{"formula": "rhombohedral BaRu2Sn", "sg": "R-3m, #166", "xc": "SCAN+rVV10", "remark": "another spin order may be lower", "total magnetic moment [μB/formula unit]": 1.46}